First-principles data

L21 Pd2HfIn / r2SCAN meta-GGA / critical temperature Tc (Coulomb pseudopotential μ* = 0.10) 4.0 K / critical temperature Tc (Coulomb pseudopotential μ* = 0.16) 2.4 K
YNi4P2 (space group P42/mnm) / r2SCAN meta-GGA / critical temperature Tc (Coulomb pseudopotential μ* = 0.10) 0.15 K / critical temperature Tc (Coulomb pseudopotential μ* = 0.16) 0.00 K